Calculated properties

## MgSnZn<sub>2</sub>Te<sub>4</sub> in I-4
hybrid DFT (HSE06) results
unit cell volume (16 atoms): 543.5 Å³
volume per atom: 33.97 Å³

## MnPd<sub>3</sub>Ge<sub>2</sub> in Pmc2<sub>1</sub>
DFT (r2SCAN) results
unit cell volume: 182.9 Å³
number of atoms in the cell: 12

## LiAlSi2O6 in I-4
DFT (r2SCAN) results
unit cell volume (Z = 4): 487.2 Å³
volume per atom: 12.18 Å³

## YZnGa<sub>3</sub> in I4mm
r²SCAN+SOC results
unit cell volume: 184.6 Å³
number of formula units Z: 2

## Ti<sub>2</sub>FePtSb<sub>2</sub> in I-42d
r²SCAN+rVV10 results
unit cell volume: 434.9 Å³
number of atoms in the cell: 24

## Sr<sub>2</sub>AuAs in R-3m
r²SCAN+rVV10 results
unit cell volume (hexagonal axes, 12 atoms): 379.8 Å³

## ZnTiMoO<sub>6</sub> in Cm
RPBE results
unit cell volume: 228.2 Å³
number of atoms in the cell: 18
volume per atom: 12.68 Å³

## Cd<sub>3</sub>Te<sub>2</sub>Cl<sub>2</sub> in I2<sub>1</sub>3
r²SCAN+rVV10 results
unit cell volume (Z = 4): 794.1 Å³
volume per atom: 28.36 Å³

## BeMnCl<sub>4</sub> in I-42m
r²SCAN+U results
unit cell volume (12 atoms): 323.4 Å³

## Ge2SeI2 in R-3m
r²SCAN+rVV10 results
unit cell volume (hexagonal axes): 443.4 Å³
number of formula units Z: 3

## PtCu8 in P-3m1
DFT (r2SCAN) results
unit cell volume: 430.9 Å³
number of formula units Z: 4
volume per atom: 11.97 Å³

## Rb<sub>2</sub>Cs<sub>2</sub>PBr in R-3m
DFT (PBE) results
unit cell volume (hexagonal axes): 924.8 Å³
number of atoms in the cell: 18

## Ba<sub>16</sub>O<sub>15</sub>S in Im-3m
r²SCAN0 results
unit cell volume: 1393 Å³
number of atoms in the cell: 64

## Hf3Ni3Sb4 in I-43d
DFT (r2SCAN) results
unit cell volume: 740.0 Å³
number of atoms in the cell: 40
volume per atom: 18.50 Å³

## CoRh<sub>2</sub>Ir<sub>2</sub> in Immm
DFT (r2SCAN) results
unit cell volume: 134.1 Å³
number of formula units Z: 2

## Cs<sub>2</sub>PdCuF<sub>6</sub> in Fm-3m
DFT (PBE) results
unit cell volume: 647.8 Å³
number of formula units Z: 4

## CdCN2 in R-3m
vdW-DF2 results
unit cell volume (hexagonal axes): 172.7 Å³
number of atoms in the cell: 12

## Cs<sub>2</sub>Tb<sub>6</sub>N<sub>2</sub>Te<sub>7</sub> in C2/m
r²SCAN+rVV10 results
unit cell volume: 1110 Å³
number of formula units Z: 2

## ZrWAlC in P6<sub>3</sub>mc
MACE-MPA-0 (machine-learned potential) results
unit cell volume: 119.0 Å³
number of formula units Z: 2

## cubic perovskite SrFeO3 in Pm-3m
rVV10+U results
unit cell volume (5 atoms): 59.45 Å³

## BaMnCrO<sub>6</sub> in Pmc2<sub>1</sub>
r²SCAN+U results
unit cell volume: 1068 Å³
number of formula units Z: 8

## SrMgAu in Pnma
DFT (r2SCAN) results
unit cell volume (12 atoms): 315.2 Å³

## ReMoS<sub>2</sub>Se<sub>2</sub> in P3m1
PBE+D3(BJ) results
unit cell volume (Z = 2): 217.0 Å³
volume per atom: 18.08 Å³

## ZnLaRu<sub>2</sub>Ge<sub>2</sub> in P4mm
hybrid DFT (HSE06) results
unit cell volume: 115.4 Å³
number of atoms in the cell: 6
volume per atom: 19.23 Å³

## InGaPSb in Pm
PBEsol+D3 results
unit cell volume (8 atoms): 215.6 Å³

## BaSn<sub>3</sub> in P6<sub>3</sub>/mmc
DFT (r2SCAN) results
unit cell volume (8 atoms): 258.5 Å³
volume per atom: 32.31 Å³

## YPt<sub>2</sub>B in P6<sub>2</sub>22
DFT (r2SCAN) results
unit cell volume (Z = 3): 195.2 Å³

## Ba<sub>3</sub>Sr<sub>3</sub>Pb<sub>2</sub>SbGe<sub>3</sub> in C2
HSE12s+SOC results
unit cell volume (24 atoms): 835.7 Å³

## Li<sub>2</sub>ZnS<sub>2</sub> in P-4m2
r²SCAN+rVV10 results
unit cell volume (5 atoms): 89.35 Å³

## BiFeO2F2 in C2/c
PBE+U results
unit cell volume: 348.7 Å³
number of formula units Z: 4

## LiSmSe2 in R-3m
DFT (r2SCAN) results
unit cell volume (hexagonal axes, Z = 3): 291.8 Å³

## NaCa2YO4 in Pmmm
r²SCAN+rVV10 results
unit cell volume: 108.6 Å³
number of formula units Z: 1